DFT results

tetragonal Al1 Pd3 Pt4 (space group I4/mmm, tetragonal)
functional: DFT (r2SCAN)
shortest Pd–Pt distance: 2.71 Å
shortest Pt–Al distance: 2.71 Å
closest Pd–Pd contact distance: 2.76 Å

monoclinic Bi2 O8 Pu1 Tl1 (space group C2/m, monoclinic)
functional: DFT (r2SCAN)
electron effective mass along b: 1.3 m0
m_e* at 17° from the ab-plane normal: 1.4 m0
m_e* (17° from [100]): 23 m0

Fe7Co5PtNi (space group P4mm)
functional: DFT (r2SCAN)
magnetic moment: 2.24 μB per atom

trigonal ordered Mg0.5Cd0.5O (space group P3m1, trigonal)
functional: DD-RSH-CAM with spin-orbit coupling
computed energy by which the lowest direct gap exceeds the band gap with the DD-RSH-CAM functional: 0.00 eV

orthorhombic Au2 O3 (space group Fdd2, orthorhombic), native oxygen interstitial
functional: r2SCAN with HSE06 band edges
number of unpaired electrons in the +1 charge state: 1
number of unpaired electrons in the 0 charge state: 0.00

trigonal As2 Cd2 Pb1 (space group P-3m1, trigonal)
functional: r2SCAN+rVV10
position of the reflectivity dip: 610 nm
reflectance R(λ_dip): 53 %

tetragonal Hf1 Pd2 Rh1 (space group P4/mmm, tetragonal)
functional: DFT (r2SCAN)
real dielectric function ε_1(633 nm): 22
imaginary dielectric function ε_2(633 nm): 20

tetragonal Se1 Si1 U1 (space group I4/mmm, tetragonal), bismuth dopant on a selenium site, 25% Bi
functional: AM05+SOC
electronic DOS in a window of about ±0.4 eV centered on the Fermi energy: 1.526 states/eV per atom
total spin moment m_s of the cell: 3.967 Bohr magnetons
largest local magnetic moment (spin contribution): 1.131 Bohr magnetons
largest single-atom μ_orb (magnitude): 1.748 Bohr magnetons

tetragonal Au5 Ca1 Ga2 Y1 (space group P4/mmm, tetragonal)
functional: DFT (r2SCAN)
density of states at the Fermi level with spin-orbit coupling: 0.41 per eV per atom

orthorhombic Ag1 Au1 Cu2 Si4 Sr2 (space group C222, orthorhombic)
functional: DFT (r2SCAN)
polycrystalline longitudinal sound velocity: 4.984 km s⁻¹
polycrystalline transverse sound velocity: 2.849 km s⁻¹
Debye temperature from elastic constants: 355.3 K

tetragonal Al1 Ca1 Ga2 Zn1 (space group I-4m2, tetragonal), +3% biaxial strain in the (001) plane, other dimensions held
functional: DFT (r2SCAN)
lowest optical phonon frequency at Γ (imaginary shown as negative): 75.41 cm^-1

hexagonal Al1 La1 Ni1 (space group P-62m, hexagonal), +0.8% biaxial strain in the (0001) plane
functional: DFT (r2SCAN)
lattice parameter along the a axis: 7.175 Å
lattice parameter c: 4.075 Å
ρ: 6.158 g/cm^3
⟨d_NN⟩: 2.773 Å
smallest first-neighbour distance of lanthanum: 2.957 Å
longest La–X distance (X = first-shell neighbor): 3.712 Å

ZnBeTe2 (space group I-42d)
functional: G0W0@r2SCAN (with r2SCAN's spin-orbit coupling added)
computed min. direct gap (G0W0, incl. SOC): 2.94 eV
smallest vertical gap minus band gap by single-shot GW including spin-orbit effects: 0.06 eV

rhombohedral Ir3 La8 P1 Te3 (space group R-3m, rhombohedral)
functional: r2SCAN+rVV10
formation energy per atom: -1.25 eV per atom

K2TlBi2F10 (space group P21/c)
functional: hybrid DFT (HSE06)
computed minimum direct band gap: 2.63 eV

triclinic C16H11IO (space group P1, triclinic)
functional: RS-DDH
computed minimum direct band gap: 3.901 eV

Rb2PmDySe4 (space group P2/m)
functional: r2SCAN+rVV10
formation energy per atom: -2.03 eV per atom

monoclinic Ta6 Ti1 W2 (space group C2/m, monoclinic)
functional: DFT (r2SCAN)
σ_abs/V for a small spherical nanoparticle in water at λ = 400–700 nm: 15 μm²/μm³
σ_abs/V for a small spherical nanoparticle in water at λ = 700–1350 nm: 4.8 μm²/μm³

amorphous Sn41Zn34Ga25 oxide
functional: r2SCAN+rVV10
remark: a learned potential made the glass
minimum thermal conductivity κ_min at room temperature from the Cahill model: 0.99 W/(m·K)
high-T Cahill-Watson-Pohl minimum thermal conductivity: 1.1 W/(m·K)
v_L: 5.25 km s⁻¹
shear-wave velocity V_S: 2.69 km s⁻¹

NaPaNpSe4 (space group Imma)
functional: r2SCAN+rVV10
E_hull: 79 meV per atom
cohesive energy of the solid: 5.02 eV per atom
ρ: 6.02 g/cm^3
heat of formation with spin-orbit effects included: -1.606 eV per atom

tetragonal Co5 Mn1 (space group P4/mmm, tetragonal)
functional: DFT (r2SCAN)
Bader volume averaged over Mn sites: 11.0 Å^3
Bader volume averaged over Co sites: 11.4 Å^3

trigonal Pt3 S1 Se4 Te1 (space group P3m1, trigonal), +2% biaxial strain in the (0001) plane
functional: HSEsol
electronic DOS in a window of about ±0.2 eV centered on the Fermi energy: 0.219 states/eV per atom

rhombohedral Nb2 W5 (space group R-3m, rhombohedral)
functional: PET-MAD-S 1.6 (machine-learned potential)
lowest optical phonon frequency at Γ (imaginary shown as negative): 117.2 cm^-1

monoclinic Cd1 Cu2 Ge1 Te4 (space group C2, monoclinic)
functional: DFT (r2SCAN)
volume: 28.6 Å3/atom